DFT results

[r2SCAN+rVV10] amorphous Te87Ge13 (remark: a learned potential made the glass): density = 5.572 g/cm^3, E = 19.8 GPa, average coordination number Z = 2.43, mean nearest-neighbour bond distance = 2.757 angstrom, E_form = 0.0960 eV per atom
[r²SCAN] CsCo3O6 in P63/mcm: density = 4.69 g/cm^3, formation energy with respect to competing phases = -15 meV atom⁻¹, E_coh = 4.57 eV per atom
[r²SCAN] Laves phase U2Fe3Ge in P63/mmc: density = 12.67 g/cm^3, formation energy with respect to competing phases = 11 meV atom⁻¹, E_coh = 4.95 eV per atom, electronic density of states at the Fermi level N(EF) = 1.07 per eV per atom
[r2SCAN+rVV10] SnTe5 in P2/m: density = 6.51 g/cm^3, formation energy with respect to competing phases = 42 meV atom⁻¹, E_coh = 2.72 eV per atom, electronic density of states at the Fermi level N(EF) = 0.40 per eV per atom
[a learned potential] amorphous Si72Al28 oxynitride with 13% N: density = 2.475 g/cm^3, number density of atoms = 74.075 atoms/nm³, average cation coordination number = 4.033
[r2SCAN+U+rVV10] MnFeO2(OH) in Pna21: density = 4.46 g/cm^3
[r2SCAN+rVV10] CdGa2SnAs4 in I-42m: density = 5.54 g/cm^3, formation energy with respect to competing phases = 24 meV atom⁻¹, E_coh = 3.17 eV per atom
[r2SCAN+rVV10] amorphous Te51As35Si14 (remark: a learned potential made the glass): density = 4.859 g/cm^3, E = 18.930 GPa, average coordination number Z = 2.653, mean nearest-neighbour bond distance = 2.568 angstrom, E_form = 0.072 eV per atom